Compound; Symmetry; Functional; Result
LaBiSe3; P21/m; r2SCAN+rVV10; gravimetric heat capacity at constant volume (298 K) 0.208 J/(g K)
Am6S14Si2Zn; P3; r²SCAN; "avg. Bader vol. (Zn) 11.1 Å^3; avg. Bader vol. (Am) 19.8 Å^3; avg. Bader vol. (Si) 5.3 Å^3; avg. Bader vol. (S) 25.7 Å^3"